Simulation summary

Compound & Space group & Case & Theory & Result \\
\hline
orthorhombic SO$_2$ & Aea2, orthorhombic & - & HSE12s & calculated band gap 4.73 eV \\
tetragonal AlYO$_2$S & P4mm, tetragonal & - & r2SCAN + SOC & r2SCAN gap with the coupling 3.99 eV \\
BaCaMo2O8 & I-4 & - & PET-OMat-S (machine-learned potential) & bulk modulus 61 GPa \\
orthorhombic Al$_5$As$_3$S$_3$ & Pmm2, orthorhombic & antisite sulfur on the aluminum sublattice, site 1a at 0 0 0, in the growth that favours it most & r2SCAN with HSE06 band edges & formation energy with Fermi level at valence band top (charge -3) 8.84 eV \\